SbP (antimony phosphide) (P-1), 2D form, 1L by r2SCAN+D3(BJ) => energy of cleavage 0.43 J/m2